First-principles data

With PET-OMat-S (machine-learned potential), we obtain for Ni2CoMn (space group Pmmm, No. 47) a volume of the conventional unit cell (4 atoms) of 45.48 Å³ and a volume per atom of 11.37 Å³.

With DFT-PBEsol, we obtain for TiNb3C2N2 (space group P3m1, No. 156) a conventional cell volume (8 atoms) of 83.68 Å³.

Calculations on Ba3Mg3AsN2H3 (space group R3) with DFT-HSE06 yield a unit cell volume (hexagonal axes) of 679.4 Å³ and a number of formula units Z of 3.

Calculations on Li2RbAsS4 (space group I-42m, No. 121) with DFT-r2SCAN yield a unit cell volume of 377.1 Å³ and a number of formula units Z of 2.

With DFT-PBEsol, we obtain for ordered Hf0.5Zr0.5C (space group C2/m, No. 12) a volume of the unit cell (16 atoms) of 199.6 Å³ and a volume per atom of 12.48 Å³.

Calculations on NaNO2 (space group Imm2) with DFT (LDA) yield a cell volume (8 atoms) of 97.00 Å³.

With DFT-PBEsol, we obtain for ZnNi4Zr (space group F-43m, No. 216) a unit-cell volume (24 atoms) of 298.5 Å³.

With DFT-PBEsol, we obtain for KZnAs (space group P63/mmc) a unit-cell volume (Z = 2) of 155.5 Å³.

With GAM, we obtain for Al3BAs4 (space group Cm) a cell volume of 339.1 Å³, a number of formula units Z of 2 and a volume per atom of 21.19 Å³.

Calculations on CaBC5 (space group Amm2, No. 38) with DFT-r2SCAN yield a cell volume V (Z = 2) of 151.8 Å³.

With DFT (LDA), we obtain for Al3Ge (space group Pm-3m, No. 221) a unit cell volume of 64.90 Å³ and a number of formula units Z of 1.

Calculations on zincblende beryllium sulfide with DFT-r2SCAN yield a unit cell volume (Z = 4) of 115.7 Å³ and a volume per atom of 14.46 Å³.